HSE06 with spin–orbit coupling run on chalcopyrite CuAlTe2, hole-type charge carriers finished: thermopower at 600 K for a doping level of 1e+18 cm⁻³ = 557 uV/K, thermopower at 600 K for a doping level of 1e+19 cm⁻³ = 361 uV/K, thermopower at 600 K for a doping level of 1e+20 cm⁻³ = 181 uV/K, thermopower at 600 K for a doping level of 1e+21 cm⁻³ = 67 uV/K
HSE06 with spin–orbit coupling run on Rb2CuVS4 in Fddd, No. 70, hole-type charge carriers finished: thermopower at 600 K for a doping level of 1e+18 cm⁻³ = 763 uV/K, thermopower at 600 K for a doping level of 1e+19 cm⁻³ = 565 uV/K, thermopower at 600 K for a doping level of 1e+20 cm⁻³ = 367 uV/K, thermopower at 600 K for a doping level of 1e+21 cm⁻³ = 172 uV/K
r2SCAN with spin–orbit coupling run on GeAsP in P21, No. 4, hole-type charge carriers (remark: The undoped crystal's own electrons and holes change the coefficient by 10 μV/K or more up to 10¹⁸ per cm³ at 900 K, and the second set's often at heavier doping and lower temperature too. Those values hang on the gap, and on giving electrons and holes the same relaxation time. r2SCAN usually makes a gap too narrow. HSE06 gives these bands a gap of 1.42 eV) finished: thermopower at 600 K for a doping level of 1e+18 cm⁻³ = 648 uV/K, thermopower at 600 K for a doping level of 1e+19 cm⁻³ = 450 uV/K, thermopower at 600 K for a doping level of 1e+20 cm⁻³ = 260 uV/K, thermopower at 600 K for a doping level of 1e+21 cm⁻³ = 102 uV/K
HSE06 with spin–orbit coupling run on C6H8AgN3O2 in P21, No. 4, hole-type charge carriers (remark: The holes are so heavy that they may hop rather than move in bands, which the calculation assumes) finished: thermopower at 600 K for a doping level of 1e+18 cm⁻³ = 766 uV/K, thermopower at 600 K for a doping level of 1e+19 cm⁻³ = 568 uV/K, thermopower at 600 K for a doping level of 1e+20 cm⁻³ = 369 uV/K, thermopower at 600 K for a doping level of 1e+21 cm⁻³ = 171 uV/K
HSE06 with spin–orbit coupling run on C6H8BKN4 in Cmc21, holes (remark: The holes are so heavy that they may hop rather than move in bands, which the calculation assumes) finished: thermopower at 600 K for a doping level of 1e+18 cm⁻³ = 840 uV/K, thermopower at 600 K for a doping level of 1e+19 cm⁻³ = 641 uV/K, thermopower at 600 K for a doping level of 1e+20 cm⁻³ = 443 uV/K, thermopower at 600 K for a doping level of 1e+21 cm⁻³ = 246 uV/K
r2SCAN with spin–orbit coupling run on CdZn4Te4Se in Imm2, No. 44, hole-type charge carriers finished: thermopower at 600 K for a doping level of 1e+18 cm⁻³ = 553 uV/K, thermopower at 600 K for a doping level of 1e+19 cm⁻³ = 358 uV/K, thermopower at 600 K for a doping level of 1e+20 cm⁻³ = 180 uV/K, thermopower at 600 K for a doping level of 1e+21 cm⁻³ = 58 uV/K
r2SCAN with spin–orbit coupling run on Rb2H7P3O9 in P-1, No. 2, conduction electrons finished: thermopower at 600 K for a doping level of 1e+18 cm⁻³ = -670 uV/K, thermopower at 600 K for a doping level of 1e+19 cm⁻³ = -472 uV/K, thermopower at 600 K for a doping level of 1e+20 cm⁻³ = -275 uV/K, thermopower at 600 K for a doping level of 1e+21 cm⁻³ = -82 uV/K
r2SCAN with spin–orbit coupling run on Sc2TeO6 in P321, electrons finished: thermopower at 600 K for a doping level of 1e+18 cm⁻³ = -584 uV/K, thermopower at 600 K for a doping level of 1e+19 cm⁻³ = -387 uV/K, thermopower at 600 K for a doping level of 1e+20 cm⁻³ = -199 uV/K, thermopower at 600 K for a doping level of 1e+21 cm⁻³ = -70 uV/K